Simulation summary

* MgSbS<sub>2</sub>Cl (C2/m, monoclinic): r2SCAN+rVV10 hole mass parallel to the c-axis 1.6 m_0, hole effective mass along the b axis 1.7 m_0, m<sub>h</sub>* along a 3.4 m_0
* KNb<sub>13</sub>O<sub>33</sub> (C2/m, monoclinic): DFT-r2SCAN hole effective mass along the b axis 2.6 m_0
* LiRaYO<sub>3</sub> (Cmcm, orthorhombic): DFT-r2SCAN m<sub>h</sub>* along a 2.0 m_0, hole effective mass along the b axis 2.5 m_0, hole mass parallel to the c-axis 3.3 m_0
* Np<sub>2</sub>SnCl<sub>8</sub> (C2/m, monoclinic): r2SCAN+rVV10 hole effective mass along the b axis 3.3 m_0, hole effective mass along a direction 24° from [101] 32 m_0
* CoC<sub>6</sub>O<sub>2</sub>N<sub>6</sub>H<sub>8</sub> (C2/m, monoclinic): r2SCAN+rVV10 hole effective mass along the b axis 1.1 m_0, effective mass of holes at 3° to the ab-plane normal 8.0 m_0, hole effective mass at 3° from the a axis 23 m_0
* Li<sub>2</sub>AgHgF<sub>8</sub> (P-1, triclinic): DFT-r2SCAN [1−10] hole mass 0.93 m_0, effective mass of holes at 3° to the c-axis 9.9 m_0
* Tl<sub>3</sub>GdS<sub>3</sub> (P2<sub>1</sub>/m, monoclinic): r2SCAN+rVV10 m<sub>h</sub>* along a 0.28 m_0, hole effective mass along the b axis 0.41 m_0, m<sub>h</sub>* (⊥ ab plane) 46 m_0
* InAlP<sub>2</sub> (I-42d, tetragonal): DFT-r2SCAN m* of holes parallel to the (001) plane 0.58 m_0, hole mass parallel to the c-axis 0.56 m_0